{"formula": "Bi4O3(BO3)2", "sg": "P21/c", "xc": "r2SCAN meta-GGA", "mean on site force constant (Bi) [N/m]": 187, "mean on site force constant (B) [N/m]": 590, "mean on site force constant (O) [N/m]": 235}
{"formula": "La2ZnPdO6", "sg": "P21/c", "xc": "r2SCAN meta-GGA", "mean on site force constant (La) [N/m]": 172, "mean on site force constant (Zn) [N/m]": 151, "mean on site force constant (Pd) [N/m]": 570, "mean on site force constant (O) [N/m]": 161}
{"formula": "Ba2SeS", "sg": "Pmmn", "xc": "r2SCAN+rVV10", "mean on site force constant (Ba) [N/m]": 71, "mean on site force constant (Se) [N/m]": 63, "mean on site force constant (S) [N/m]": 57}
{"formula": "BaSr2Si3O9", "sg": "P-1", "xc": "r2SCAN meta-GGA", "mean on site force constant (Ba) [N/m]": 90, "mean on site force constant (Sr) [N/m]": 126, "mean on site force constant (Si) [N/m]": 736, "mean on site force constant (O) [N/m]": 297}
{"formula": "PbTe2", "sg": "Pa-3", "xc": "r2SCAN+rVV10", "mean on site force constant (Pb) [N/m]": 50, "mean on site force constant (Te) [N/m]": 73}
{"formula": "KZn(CO3)F", "sg": "P-6c2", "xc": "r2SCAN meta-GGA", "mean on site force constant (K) [N/m]": 49, "mean on site force constant (Zn) [N/m]": 168, "mean on site force constant (C) [N/m]": 909, "mean on site force constant (O) [N/m]": 411, "mean on site force constant (F) [N/m]": 65}
{"formula": "Ba11In6O3", "sg": "I4/mcm", "xc": "r2SCAN meta-GGA", "mean on site force constant (Ba) [N/m]": 48, "mean on site force constant (In) [N/m]": 44, "mean on site force constant (O) [N/m]": 42}
{"formula": "Sc4O", "sg": "Cmce", "xc": "r2SCAN meta-GGA", "mean on site force constant (Sc) [N/m]": 106, "mean on site force constant (O) [N/m]": 108}
{"formula": "indium metaphosphate", "sg": "Cc", "xc": "r2SCAN meta-GGA", "mean on site force constant (In) [N/m]": 289, "mean on site force constant (P) [N/m]": 1044, "mean on site force constant (O) [N/m]": 402}
{"formula": "BaSb", "sg": "P-6m2", "xc": "r2SCAN+rVV10", "mean on site force constant (Ba) [N/m]": 61, "mean on site force constant (Sb) [N/m]": 66}
{"formula": "barium bromide iodide", "sg": "Pnma", "xc": "r2SCAN+rVV10", "mean on site force constant (Ba) [N/m]": 56, "mean on site force constant (I) [N/m]": 37, "mean on site force constant (Br) [N/m]": 50}
{"formula": "defect stannite zinc selenogallate", "xc": "r2SCAN meta-GGA", "mean on site force constant (Zn) [N/m]": 99, "mean on site force constant (Ga) [N/m]": 152, "mean on site force constant (Se) [N/m]": 133}
{"formula": "Tl3VSe4", "sg": "I-43m", "xc": "r2SCAN+rVV10", "mean on site force constant (Tl) [N/m]": 27, "mean on site force constant (V) [N/m]": 330, "mean on site force constant (Se) [N/m]": 97}
{"formula": "Ca3MgS4", "sg": "P4/mmm", "xc": "r2SCAN meta-GGA", "mean on site force constant (Ca) [N/m]": 101, "mean on site force constant (Mg) [N/m]": 41, "mean on site force constant (S) [N/m]": 96}
{"formula": "SrFe2(P2O7)2", "sg": "P-1", "xc": "r2SCAN+U", "mean on site force constant (Sr) [N/m]": 85, "mean on site force constant (Fe) [N/m]": 271, "mean on site force constant (P) [N/m]": 1005, "mean on site force constant (O) [N/m]": 364}
{"formula": "Gd2GeO5", "sg": "Pnma", "xc": "r2SCAN meta-GGA", "mean on site force constant (Gd) [N/m]": 219, "mean on site force constant (Ge) [N/m]": 476, "mean on site force constant (O) [N/m]": 205}
{"formula": "Na4(AsO4)(OH)", "sg": "Pnma", "xc": "r2SCAN meta-GGA", "mean on site force constant (Na) [N/m]": 58, "mean on site force constant (H) [N/m]": 282, "mean on site force constant (As) [N/m]": 816, "mean on site force constant (O) [N/m]": 258}
{"formula": "cadmium niobate", "sg": "Ima2", "xc": "r2SCAN meta-GGA", "mean on site force constant (Cd) [N/m]": 92, "mean on site force constant (Nb) [N/m]": 451, "mean on site force constant (O) [N/m]": 193}
{"formula": "Chevrel-phase SrMo6S8", "xc": "r2SCAN meta-GGA", "mean on site force constant (Sr) [N/m]": 54, "mean on site force constant (Mo) [N/m]": 289, "mean on site force constant (S) [N/m]": 146}
{"formula": "Mg3HgO4", "sg": "Pmn21", "xc": "r2SCAN meta-GGA", "mean on site force constant (Mg) [N/m]": 207, "mean on site force constant (Hg) [N/m]": 110, "mean on site force constant (O) [N/m]": 188}
{"formula": "CaZrV2O8", "sg": "I-4m2", "xc": "r2SCAN meta-GGA", "mean on site force constant (Ca) [N/m]": 163, "mean on site force constant (Zr) [N/m]": 256, "mean on site force constant (V) [N/m]": 802, "mean on site force constant (O) [N/m]": 247}
{"formula": "Zn2SnGeAs4", "sg": "I-4", "xc": "r2SCAN meta-GGA", "mean on site force constant (Zn) [N/m]": 101, "mean on site force constant (Sn) [N/m]": 173, "mean on site force constant (Ge) [N/m]": 178, "mean on site force constant (As) [N/m]": 161}
{"formula": "Li2TaO3", "sg": "Immm", "xc": "r2SCAN meta-GGA", "mean on site force constant (Li) [N/m]": 63, "mean on site force constant (Ta) [N/m]": 385, "mean on site force constant (O) [N/m]": 197}
{"formula": "Ti6Ga2O", "sg": "Fm-3m", "xc": "r2SCAN meta-GGA", "mean on site force constant (Ti) [N/m]": 166, "mean on site force constant (Ga) [N/m]": 121, "mean on site force constant (O) [N/m]": 200}
{"formula": "NaLi2Sb", "sg": "Fm-3m", "xc": "r2SCAN meta-GGA", "mean on site force constant (Na) [N/m]": 34, "mean on site force constant (Li) [N/m]": 34, "mean on site force constant (Sb) [N/m]": 68}